First-principles data

Compound; Space group; Functional; Result
Hf3Co2In3; P-62m; r2SCAN; "E above hull 10 meV/atom; atomisation energy per atom 4.81 eV per atom; total DOS at the Fermi energy 0.47 per eV per atom; γ_band 8.80 mJ/(mol K²); density ρ 11.16 g cm⁻³; formation enthalpy with spin-orbit coupling -0.343 eV per atom"
Ba₂IrAuN; P4/mmm; r²SCAN+rVV10; "E above hull 0.0 meV/atom; atomisation energy per atom 4.90 eV per atom; total DOS at the Fermi energy 0.37 per eV per atom; γ_band 4.30 mJ/(mol K²); density ρ 9.14 g cm⁻³; formation enthalpy with spin-orbit coupling -0.750 eV per atom"
HfCoSn; F4̄3m; r2SCAN; "E above hull 38 meV/atom; atomisation energy per atom 5.14 eV per atom; total DOS at the Fermi energy 1.24 per eV per atom; γ_band 8.79 mJ/(mol K²); density ρ 10.38 g cm⁻³; formation enthalpy with spin-orbit coupling -0.354 eV per atom"
BaCaMg₂Ni; P4/mmm; r2SCAN; "E above hull 89 meV/atom; atomisation energy per atom 2.46 eV per atom; total DOS at the Fermi energy 0.59 per eV per atom; γ_band 6.90 mJ/(mol K²); density ρ 3.27 g cm⁻³"